Simulation summary

crystal, symmetry, method, remark, piezoelectric matrix element e14 (stress-charge form) [C/m²], piezoelectric matrix element e15 (stress-charge form) [C/m²], piezoelectric matrix element e31 (stress-charge form) [C/m²], piezoelectric matrix element e36 (stress-charge form) [C/m²]
BaCuAsS4, I-4, r2SCAN+rVV10 and r2SCAN, signs depend on the cell's orientation, -0.05, -0.16, -0.12, -0.25